Calculated properties

Crystal  Symmetry  Case  Theory  Calculated direct gap Eg,dir [eV]  measured
cubic magnesium oxide (MgO)  Fm-3m, cubic  +3.38% shear deformation between [001] and [110]  HSE06@PBE  6.334  unstrained MgO (rocksalt, Fm-3m): band gap = 7.5 eV (direct)